Simulation summary

When V2Cr2O5F7 (space group C2) is calculated with PBE+U, the volume of the unit cell is 409.0 Å³, the number of atoms in the cell is 32 and the volume per atom is 12.78 Å³.